At the SOGGA level, intermetallic IrNi₅CuPd (Immm) (remark: doubtful; another spin order may be lower) shows a net magnetic moment of 2.16 μB/formula unit.
According to r²SCAN+rVV10, lithium tetrafluoroberyllate (Li₂BeF₄) (Pnma) has a total spin moment of 0.00 μB per formula unit.
According to optB88-vdW, WSeS (P-3m1) has a total spin moment of 0.00 μB/formula unit.
At the r²SCAN+rVV10 level, ZnAl₂SiP₄ (Pmn2₁) shows a magnetic moment per formula unit of 0.00 μB.
At the r²SCAN level, TaWB2 (P21/m) shows a net magnetic moment of 0.00 μB/formula unit.
At the r²SCAN level, magnesium nickel tin antimonide (Mg₂Ni₄SnSb) (P4/mmm) shows a net magnetic moment of 0.00 μB per formula unit.
At the GGA-PBE level, Ti₃CO₂ (C2/m) shows a net moment per formula unit of 0.00 μB.
At the r²SCAN+rVV10 level, intermetallic La₂Ni₂In (Pbam) shows a magnetic moment per formula unit of 0.00 μB.
According to r²SCAN, Ir₂Sb₅As (C2/m) has a magnetic moment of 0.00 μB/formula unit.
At the r²SCAN+rVV10 level, ruthenium silver phosphide (Ru₂AgP₃) (Pmn2₁) (remark: the magnetic order is undecided) shows a total spin moment of 0.00 μB/formula unit.
At the r²SCAN level, ScZrPd2 (P4/mmm) shows a net magnetic moment of 0.00 μB/formula unit.
According to r²SCAN+rVV10, LuSF (P6₃/mmc) has a total magnetic moment of 0.00 μB per formula unit.
At the GGA-PBE level, gadolinium orthogallate (GdGaO₃) (C2/m) (remark: another spin order may be lower) shows a net moment of 7.0 μB per formula unit.
At the r²SCAN+U+rVV10 level, manganese technetium iodide (MnTcI₆) (P312) shows a net magnetic moment per formula unit of 0.00 μB.
At the r²SCAN+rVV10 level, TaV2MoO6 (R3) (remark: other calculations of this phase find no net moment) shows a magnetic moment of 3.02 μB per formula unit.
According to HSE, cesium silver chromium chloride (Cs₂AgCrCl₆) (P3̄m1) (remark: other calculations of this phase find no net moment) has a total magnetic moment per formula unit of 3.0 μB.